[r2SCAN+rVV10] Cu3(SeO3)2Br2 (C2/m): unit cell volume = 420.4 Å³, number of atoms in the cell = 26, volume per atom = 16.17 Å³
[r²SCAN] La2YIn3SeS5 (Cm): unit cell volume (24 atoms) = 681.2 Å³
[PET-OMAD-S (machine-learned potential)] CaSnNP (R3m): unit cell volume (hexagonal axes, Z = 3) = 205.3 Å³
[r2SCAN+rVV10] BaPdBiSb (Cmcm): unit cell volume (16 atoms) = 467.0 Å³, volume per atom = 29.19 Å³
[HSE] La2Rh3Ni (R-3m): unit cell volume (hexagonal axes) = 321.2 Å³, number of atoms in the cell = 18
[GGA-PBE] AlIn2GaN2As2 (P2): unit cell volume (8 atoms) = 153.3 Å³
[PET-OMat-S (machine-learned potential)] Ca2FeN2 (C2/m) (remark: not the ground state): unit cell volume (20 atoms) = 308.1 Å³, volume per atom = 15.41 Å³
[SCAN+rVV10] LaAg4Zn (Cmmm): unit cell volume (12 atoms) = 240.3 Å³
[r²SCAN] K2TiO3 (Cmcm): unit cell volume = 379.7 Å³, number of atoms in the cell = 24
[GGA-PBEsol] La2PdAgO6 (R-3): unit cell volume (hexagonal axes, Z = 3) = 390.6 Å³, volume per atom = 13.02 Å³
[PBE+U] Cs2KCrF7 (P4/mbm): unit cell volume (Z = 2) = 447.7 Å³
[r2SCAN+rVV10] Sc2CuSe (P4/nmm): unit cell volume (8 atoms) = 154.3 Å³, volume per atom = 19.29 Å³
[GGA-PBEsol] In3Se4 (Fd-3m): unit cell volume (Z = 8) = 1527 Å³
[GGA-PBE] ZrBrCl (Pnma): unit cell volume = 338.8 Å³, number of formula units Z = 4
[GGA-PBE] Na2ZnGe2Se6 (I4/mcm): unit cell volume = 1219 Å³, number of formula units Z = 4, volume per atom = 27.71 Å³
[TM] InAlGa2P4 (Pmm2): unit cell volume = 170.7 Å³, number of formula units Z = 1